HSE predicts that a triclinic Ca5Ge3O11(100) slab [P-1] (outermost layer 2 O, subsurface Ca (out of CaGe), Ge (out of CaGe) and 2 O, from the bulk band edges) has a surface electron affinity of 1.81 eV.